Boltzmann equation in PET-MAD, on a structure that the potential relaxed and DFT didn't gives K2BaMgI6 (potassium barium magnesium iodide) (space group No. 36) (temperature: 300) a mean width of the phonons, as a share of their frequency, at 300 K by the Boltzmann equation in a learned potential of 6.14 %.